First-principles data

C$_4$HN$_7$O$_3$ (P2$_1$/c) by r2SCAN+rVV10 → field gradient Vzz (H) 3.09 ×10²¹ V/m², field gradient's asymmetry (H) 0.18, quadrupole coupling size (H) 0.213 MHz, highest NQR line (H) 0.170 MHz